Calculated properties

| formula | symmetry | case | functional | remark | result |
|---|---|---|---|---|---|
| Y2SrF8 | C2/m | F vacancy (VF), Wyckoff position 8j (0.19, 0.14, 0.57), chemical potential limit giving the lowest defect formation energy | r²SCAN with HSE06 band edges | further charges may be stable | formation energy with the Fermi level at midgap -1.96 eV |
| protactinium(112) covered by thorium monoselenide (100) | - | - | r²SCAN+rVV10 | - | ideal work of separation 1.73 J/m2; minimum interfacial distance 2.80 Å; ΔΦ (film relative to the substrate) -0.745 eV |
| Co4N | Pm-3m | uniaxial ε_[001] = +2%, ε⊥ = 0 | SCAN | - | total magnetic moment per atom 1.3 Bohr magnetons per atom |
| PuLa2Tl3Te6 | C2/m | - | r²SCAN+rVV10 | - | mean Bader charge on thallium atoms 0.49 e; mean Bader charge on lanthanum atoms 1.72 e; mean Bader charge on plutonium atoms 1.59 e; mean Bader charge on tellurium atoms -1.08 e |